triclinic TaW8Zr (P-1) by r2SCAN → cell volume V (10 atoms) 165.1 Å³
rhombohedral AgGe2SbTe4 (R3m) by r2SCAN+rVV10 → unit cell volume (hexagonal axes, 24 atoms) 654.7 Å³
B1 NY by r2SCAN+D3 → unit cell volume (8 atoms) 116.2 Å³
rock salt BaSe by AM05 → unit-cell volume (Z = 4) 287.3 Å³, volume per atom 35.92 Å³
cubic Bi2O7Ru2 (Fd-3m) by r2SCAN → conventional cell volume 1104 Å³, number of atoms in the cell 88
tetragonal AuGe16Ni47 (I4/mmm) by r2SCAN → volume of the unit cell (128 atoms) 1428 Å³, volume per atom 11.16 Å³
trigonal Al3As5In3Sb (P3m1) by MS-B86bl → unit cell volume 324.8 Å³, number of atoms in the cell 12
monoclinic Al8C3Si3 (C2/m) by PBEsol → unit cell volume (Z = 2) 434.3 Å³